Computed values

monoclinic Tl<sub>3</sub>AgU<sub>2</sub>S<sub>6</sub> [C2/m]; r2SCAN+rVV10; ΔH<sub>f</sub> -1.10 eV per atom
P63/mmc PdTe(0001) on Fm-3m ZrO2(111); r2SCAN+rVV10 with HSE06 band edges (remark: this method failed a lab check: a barrier's change between two metals on one substrate); electron barrier height 1.76 eV; hole barrier height 3.24 eV